First-principles data

According to r²SCAN+rVV10, YS2 (space group P21/c) has a net moment of 0.00 μB/formula unit. At the r2SCAN level, the Dy-Ag-Sn compound DyAgSn (space group P63mc) (remark: other calculations of this phase find no net moment) shows a total magnetic moment of 4.86 μB/formula unit. According to r2SCAN, rocksalt GdN has a total spin moment of 7.0 μB per formula unit. According to r2SCAN, the Fe-Rh-Ir compound FeRh4Ir (space group P4/mmm) has a magnetic moment of 0.00 μB per formula unit. According to r²SCAN+rVV10, the palladium iridium bromide PdIrBr6 (space group C2/m) has a total magnetic moment of 0.00 μB/formula unit. At the HSE06 level, the gallium iridium oxide Ga2IrO6 (space group C2) shows a total magnetic moment per formula unit of 0.00 μB. At the r2SCAN level, Ag2SiS3 (space group P21/c) shows a total magnetic moment of 0.00 μB per formula unit. At the r2SCAN level, the barium zinc antimonide Ba3Zn2Sb4 (space group C2/m) shows a net moment of 0.00 μB/formula unit.